According to r²SCAN + spin-orbit coupling, holes in K2NiF4-type Ca2SiO4 has a S (300 K, doping 1e+18 cm⁻³) of 633 μV/K, a S (300 K, doping 1e+19 cm⁻³) of 435 μV/K, a S (300 K, doping 1e+20 cm⁻³) of 243 μV/K and a S (300 K, doping 1e+21 cm⁻³) of 92 μV/K.
According to r2SCAN, Y4Ag3In (R-3m, #166) has an incompressibility of 69 GPa.
According to r2SCAN, the (11-20) surface plane of Sr3BiO6 (R-3, #148) (terminated by O (out of SrO) over O, 2 Sr, O, O, Sr, O, SrO and 2 O and, on the other side, terminated by O over Sr, O, Sr (out of SrO) and 2 O) has an average surface energy of 0.66 J m-2 and an average tensile surface stress (τ11 + τ22)/2 of 0.1 N/m.
At the HSE06 + spin-orbit coupling level, In0.125Ga0.875P/In0.25Ga0.75As0.3125P0.6875 on AlAs0.375P0.625(001) shows a ΔEc (In0.25Ga0.75As0.3125P0.6875 relative to In0.125Ga0.875P) of -0.007 eV, a ΔEv (In0.125Ga0.875P relative to In0.25Ga0.75As0.3125P0.6875) of -0.227 eV, a calculated band gap Eg of In0.125Ga0.875P of 2.073 eV and a calculated band gap Eg of In0.25Ga0.75As0.3125P0.6875 of 1.839 eV.
According to r2SCAN, paraelectric LiNbO3 (R-3c) has a single-crystal elastic constant C11 of 294 GPa, a single-crystal elastic constant C12 of 72.7 GPa, a single-crystal elastic constant C13 of 104 GPa, a single-crystal elastic constant C33 of 283 GPa, a single-crystal elastic constant C44 of 113 GPa and a single-crystal elastic constant C14 of -32.9 GPa.
According to HSE06, MgCoAs2O7 (P21/c, #14) has a highest Co on-site moment magnitude within atom-centered spheres of 2.58 μ_B.
According to r2SCAN, Hf4C2N (C2/m, #12) (remark: metallic, and in good metals electrons carry most of the heat) has a Pugh's ratio B/G of 1.57, a longitudinal wave velocity of 5.44 km/s, a transverse wave speed cT of 3.19 km/s, an average sound velocity of 3.54 km/s, a Debye temperature of 438 K and a glass limit of κ_lat of 1.1 W m-1 K-1.
At the HSE06 level, LiInSiO4 olivine shows a calculated bandgap of 5.1 eV.
At the HSE03 level, CsCu3SSe (P3m1) shows a calculated bandgap of 2.6 eV.
At the HSE06 + spin-orbit coupling level, the Ge/GaAs1−xSbx (x = 0.125) heterojunction on a (110) Ge substrate shows a ΔEv (Ge relative to GaAs0.875Sb0.125) of 0.364 eV, a calculated band gap Eg of Ge of 0.716 eV and a calculated band gap Eg of GaAs0.875Sb0.125 of 1.075 eV.
According to r²SCAN with HSE06 band edges, Cl_O in CaSc2O4 (Cmcm, #63) (growth environment most conducive to this defect, lattice site 4c (0, 0.45, 0.25)) (remark: further charges may be stable) has an E_f(q = +1, EF = E_VBM) of -2.08 eV.
According to r²SCAN+U, CsNiGaF6 (Imma, #74) has an electron effective mass mn* (density of states) of 0.91 mₑ, an effective density of states in the conduction band at 300 K of 2.2e+19 cm⁻³, a separation between the lowest conduction band and the next one of the same spin of 0.12 eV, an effective mass of a hole (m*h) of 5.1 mₑ, a mdh* of 11 mₑ and a hole effective density of states (Nv) at 300 K of 9.4e+20 cm⁻³.
According to HSE06, the (010) surface plane of NiIn2 (Fddd, #70) (11.7 Å thick film) has a vacuum work function of 4.0 eV.
At the PET-MAD-S 1.6 (machine-learned potential) level, Cs3KRb2Au3Br3 (Cm, #8) shows a formation enthalpy of -1.2 eV/atom.
According to r2SCAN, Y2TaAs3O (Immm, #71) has a formation enthalpy of -1.5 eV/atom.
At the a thermal average over PBEsol's bands (fitted to HSE06's, with spin-orbit coupling) level, CuAl3P2Se2 (P-4m2, #115) shows a hole conductivity effective mass (HSE06 bands) of 1.043 mₑ.
At the r2SCAN level, K2PmPuO6 (Fm-3m, #225) shows a volume of 16 A^3/atom.
According to r²SCAN+rVV10, LuY5Cu6Ge6 (P3m1, #156) (treated as non-magnetic) has an incompressibility of 91 GPa.
According to r²SCAN+rVV10, C12H12N10NiO4S2 (P-1, #2) has an electron effective mass m* of 8.20 mₑ.
According to r2SCAN, MgPt9Ga2 (P4/mmm, #123) has a total DOS at the Fermi energy calculated with SOC of 0.74 per eV per atom.
At the r²SCAN+rVV10 level, Cs2TlMgCl5 (Immm) shows an E_hull of 67 meV atom⁻¹, an atomization energy per atom of 3.39 eV/atom, a calculated density of 3.92 g/cm3 and an energy of formation including the spin-orbit interaction of -2.008 eV/atom.
At the r2SCAN level, Ca11Si9As16 (P1, #1) shows a me* (14° from [110]) of 0.44 mₑ, a me* at 20° from a of 0.77 mₑ and an electron effective mass at 4° from c* of 2.0 mₑ.
According to r2SCAN, CaTi2WO8 (C2/m, #12) has a Ti quadrupolar coupling constant CQ (absolute value) of 38.9 MHz, a highest nuclear quadrupole resonance frequency of titanium of 8.29 MHz, a tungsten electric field gradient (Vzz) of -7.56 ×10²¹ V/m² and an electric field gradient asymmetry η at the tungsten nucleus of 0.89.
According to r²SCAN+rVV10, C12H12CuN12 (C2/c) has a Bader partial charge averaged over Cu sites of 1.08 e, a Bader partial charge averaged over C sites of 0.40 e, a Bader partial charge averaged over N sites of -0.60 e and a Bader partial charge averaged over H sites of 0.11 e.